| formula | symmetry | theory | result |
|---|---|---|---|
| Rb3LaF6 | P2_1/c, #14 | r²SCAN | volume of the conventional unit cell (Z = 2) 445.2 Å³ |
| Ga2Sb2Te5 | P3m1, #156 | r2SCAN+rVV10 | volume of the conventional unit cell (9 atoms) 287.6 Å³ |
| Pd7Te3 | C2/m | r²SCAN | volume of the conventional unit cell (Z = 2) 358.4 Å³; volume per atom 17.92 Å³ |
| Rb2SBr4 | I4/mmm, #139 | LDA | volume of the conventional unit cell 474.0 Å³; number of formula units Z 2 |
| MgMnSe2 | P-4m2, #115 | PET-OMat-S (machine-learned potential) | volume of the conventional unit cell (Z = 1) 105.1 Å³ |
| α-Sn | Fd-3m | GFN1-xTB (tight binding) | volume of the conventional unit cell 275.4 Å³; number of atoms in the cell 8 |
| AgNbF6 | P4_2/mcm, #132 | PBEsol | volume of the conventional unit cell (16 atoms) 234.7 Å³ |
| Sr2Ni3Pd3Sn | P1 | PBEsol | volume of the conventional unit cell (9 atoms) 161.9 Å³; volume per atom 17.99 Å³ |
| zinc monoselenide | R3m, #160 | PET-OMat-S+D3(BJ) (machine-learned potential) | volume of the conventional unit cell (hexagonal axes) 408.3 Å³; number of atoms in the cell 18 |
| Sc2Si3 | Fdd2, #43 | r²SCAN | volume of the conventional unit cell 660.2 Å³; number of formula units Z 8 |
| In3AlN2AsP | P1 | PET-OMat-S (machine-learned potential) | volume of the conventional unit cell 354.0 Å³; number of formula units Z 2 |
| KAg2CuSe2 | C2/m, #12 | r²SCAN | volume of the conventional unit cell (24 atoms) 544.8 Å³; volume per atom 22.70 Å³ |
| Sr2ZnH6 | I4/mmm, #139 | PET-MAD-S 1.6 (machine-learned potential) | volume of the conventional unit cell 212.5 Å³; number of atoms in the cell 18 |
| ordered Mg0.2Hg0.2Zn0.6Se | Imm2, #44 | PET-MAD-S 1.6 (machine-learned potential) | volume of the conventional unit cell (20 atoms) 494.5 Å³; volume per atom 24.73 Å³ |
| FeBi2HfO6 | P21/c | r²SCAN | volume of the conventional unit cell (Z = 2) 262.3 Å³; volume per atom 13.11 Å³ |
| Cu2GaScSe4 | I-4, #82 | PBEsol | volume of the conventional unit cell 361.0 Å³; number of formula units Z 2; volume per atom 22.56 Å³ |
| Dy5Mo(BO3)6 | P-3, #147 | r²SCAN | volume of the conventional unit cell 346.2 Å³; number of atoms in the cell 30 |
| PtPdTe4 | P21/c | PET-OMAD-S (machine-learned potential) | volume of the conventional unit cell (12 atoms) 286.0 Å³ |
| VMoFe2As4 | Pm, #6 | PET-OMat-S (machine-learned potential) | volume of the conventional unit cell 121.1 Å³; number of formula units Z 1 |
| ordered Si0.1Ge0.9 | I-4m2, #119 | Tersoff (force field) | volume of the conventional unit cell 446.9 Å³; number of atoms in the cell 20 |
| HgGaCl4 | P-1, #2 | PBEsol+D3(BJ) | volume of the conventional unit cell 277.1 Å³; number of formula units Z 2 |
| C2H7ClN4O5 | P2_1/c, #14 | LDA | volume of the conventional unit cell 656.2 Å³; number of formula units Z 4 |
| Hg3AuO2Br | Cc | r2SCAN+rVV10 | volume of the conventional unit cell (28 atoms) 628.3 Å³ |
| La2Co2Ni2P3 | I-4m2 | r²SCAN | volume of the conventional unit cell 292.3 Å³; number of atoms in the cell 18; volume per atom 16.24 Å³ |